phonons alone in r2SCAN, at 300 K predicts that K3H [P-3m1, no. 164] has an electronic mean free path ℓ at room temperature calculated with r²SCAN of 45.7 nm.

phonons alone in r2SCAN, at 300 K predicts that Zr2CBi [P63/mmc, no. 194] has an electronic mean free path ℓ at room temperature calculated with r²SCAN of 6.3 nm.